We ran hybrid DFT (HSE06) on an oxygen vacancy next to a carbon atom occupying an oxygen lattice site (VO–CO) in bixbyite In2O3 (Ia-3) (remark: the host may rearrange around C_O–v_O(+4)) and found that its pairing energy (isolated defects minus complex) for C(O)^{+2} + V(O)^{+2} -> (C(O)–V(O))^{+4} is -0.11 eV.